Calculated properties

We ran r2SCAN+rVV10 on VIrBi<sub>2</sub>Te<sub>6</sub> (R3) and found that its cell volume (hexagonal axes, Z = 3) is 911.1 Å³. When ZnGaScO<sub>4</sub> (R3m) is calculated with PET-OMat-S (machine-learned potential), the cell volume (hexagonal axes) is 245.7 Å³, the number of formula units Z is 3 and the volume per atom is 11.70 Å³. We ran rVV10 on MnSF (P3m1) (remark: not the ground state) and found that its cell volume (3 atoms) is 49.06 Å³. We ran GGA-PBEsol on TiZrN<sub>2</sub> (P4/mmm) and found that its cell volume is 42.91 Å³ and its number of formula units Z is 1. When C<sub>6</sub>H<sub>16</sub>F<sub>4</sub>N<sub>2</sub>Si (P2<sub>1</sub>) is calculated with r2SCAN+rVV10, the cell volume is 453.6 Å³ and the number of atoms in the cell is 58. When PaPbTe (I4/mmm) is calculated with r2SCAN+rVV10, the cell volume (12 atoms) is 346.4 Å³. When HgCs<sub>2</sub>Br<sub>3</sub>Cl (Cm) is calculated with r2SCAN+SOC, the cell volume (14 atoms) is 544.5 Å³. When ZnTe (P4<sub>2</sub>/mnm) is calculated with rev-vdW-DF2, the cell volume is 249.1 Å³ and the number of formula units Z is 4.